First-principles data

We ran r2SCAN+rVV10 on S3Sc2 in P-3m1, #164 and found that its cell volume (Z = 1) is 107.7 Å³. When Br2In2P2Zn in R3m, #160 is calculated with rVV10, the unit cell volume (hexagonal axes, Z = 6) is 1199 Å³. We ran r2SCAN+rVV10 on AsLaSbY in R3m, #160 and found that its conventional cell volume (hexagonal axes, 12 atoms) is 352.8 Å³. When BaCu2S2 in P-3m1, #164 is calculated with mBEEF, the conventional cell volume is 101.5 Å³, the number of atoms in the cell is 5 and the volume per atom is 20.31 Å³. We ran HSE06 on BaCa2S3 in Immm, #71 and found that its unit cell volume (12 atoms) is 331.1 Å³. When GeO4Sn in P2_1/c, #14 is calculated with PET-MAD-S 1.6 (machine-learned potential), the conventional cell volume (12 atoms) is 127.6 Å³. When ClCs3F2 in P-3m1, #164 is calculated with r²SCAN, the unit-cell volume (6 atoms) is 189.4 Å³ and the volume per atom is 31.57 Å³. We ran r²SCAN on Ni8Al3B in P422 and found that its unit cell volume (Z = 1) is 133.2 Å³. We ran r²SCAN on Na2O4RbV in I-42m, #121 and found that its unit cell volume (16 atoms) is 250.1 Å³. We ran LDA on bcc W and found that its unit cell volume (2 atoms) is 30.81 Å³. When CoNiSi4 in Fd-3m, #227 is calculated with r²SCAN, the unit cell volume is 1214 Å³ and the number of atoms in the cell is 96. When Sc2AgSn in Fm-3m is calculated with r2SCAN-L, the unit cell volume (Z = 4) is 338.4 Å³.